With r²SCAN+rVV10, we obtain for Ga2BiAs (I-42d) a states at the Fermi level of 0.001 per eV per atom.
With r2SCAN meta-GGA, we obtain for MgZr6In (P4/mmm) a states at the Fermi level of 0.92 per eV per atom.
Calculations on Eu2Sc2Sn2O (I4/mmm) with r2SCAN meta-GGA yield a states at the Fermi level of 0.16 per eV per atom.
With r2SCAN meta-GGA, we obtain for LaIr6Sn4 (P-6m2) a states at the Fermi level of 0.38 per eV per atom.
With r2SCAN meta-GGA, we obtain for Ca2PdAu (P4/mmm) a states at the Fermi level of 0.42 per eV per atom.
Calculations on YPt2CuSi2 (P-3m1) with r2SCAN meta-GGA yield a states at the Fermi level of 0.46 per eV per atom.
Calculations on KFe3Cl8 (C2/m) with r²SCAN+U+rVV10 yield a states at the Fermi level of 0.67 per eV per atom.
With r2SCAN meta-GGA, we obtain for Ba6RhPdAg2 (P2_1/c) a states at the Fermi level of 0.73 per eV per atom.
With r2SCAN meta-GGA, we obtain for RhSnRuO6 (P4_2nm) a states at the Fermi level of 0.25 per eV per atom.
Calculations on La3Cu2Zn2Si4 (Immm) with r2SCAN meta-GGA yield a states at the Fermi level of 0.39 per eV per atom.
Calculations on ScRuSn4 (I4/mcm) with r2SCAN meta-GGA yield a states at the Fermi level of 0.47 per eV per atom.
With r2SCAN meta-GGA, we obtain for Sr2ZnGa5 (Cmcm) a states at the Fermi level of 0.29 per eV per atom.
With r2SCAN meta-GGA, we obtain for Y2ScZnO (P4/mmm) a states at the Fermi level of 0.44 per eV per atom.
Calculations on Ba6AuI3Br2 (C2/m) with r²SCAN+rVV10 yield a states at the Fermi level of 0.57 per eV per atom.
Calculations on Sr3InGa3 (C2/m) with r2SCAN meta-GGA yield a states at the Fermi level of 0.55 per eV per atom.
Calculations on PuAl3 (R-3m) with r2SCAN meta-GGA yield a states at the Fermi level of 0.77 per eV per atom.